DFT results

Crystal	Space group	Functional	Result
tetragonal Ga2RhHf2	P4/mbm, No. 127	r²SCAN	volume of the conventional unit cell (10 atoms) 171.2 Å³
hexagonal NbSiC2	P6_3mc, No. 186	PET-OMat-S (machine-learned potential)	unit cell volume 100.0 Å³; number of atoms in the cell 8
rhombohedral Nb2Hf3N5	R-3m, No. 166	SevenNet-0 (machine-learned potential)	volume of the unit cell (hexagonal axes) 344.0 Å³; number of atoms in the cell 30
CdLa3O	Pm-3m	r2SCAN+D3(BJ)	cell volume (Z = 1) 129.2 Å³
tetragonal ZnSc2N	P4/nmm, No. 129	r²SCAN	unit cell volume (Z = 2) 120.5 Å³
NaCl-type lanthanum monoselenide	-	r²SCAN	volume of the unit cell (8 atoms) 227.2 Å³
GaNbO3	P21/m	r²SCAN	unit cell volume (Z = 2) 163.1 Å³
orthorhombic CdLuCsSe3	Cmcm, No. 63	r2SCAN+rVV10	unit cell volume (Z = 4) 725.5 Å³; volume per atom 30.23 Å³
antiperovskite Sc3InB	Pm-3m	r²SCAN	unit-cell volume 102.7 Å³; number of formula units Z 1
hexagonal Ni2PaH6	P6/mmm, No. 191	r²SCAN	cell volume V 67.95 Å³; number of formula units Z 1
C19H17N3	P-1	r2SCAN+rVV10	conventional cell volume (78 atoms) 712.1 Å³
trigonal InAl5P6	P31m, No. 157	PET-OMAD-S (machine-learned potential)	volume of the unit cell (Z = 1) 254.4 Å³
trigonal PbAl2La2Ge3	P3m1, No. 156	SevenNet-0 (machine-learned potential)	unit-cell volume 204.4 Å³; number of formula units Z 1
Au2In	P63/mmc	PET-OMat-S (machine-learned potential)	cell volume 118.7 Å³; number of atoms in the cell 6
orthorhombic Tc2Co2CaO8	Imm2, No. 44	r2SCAN+U	unit-cell volume 325.5 Å³; number of atoms in the cell 26; volume per atom 12.52 Å³
tetragonal ZnMg3O4	P4/mmm, No. 123	r²SCAN	conventional cell volume (8 atoms) 75.04 Å³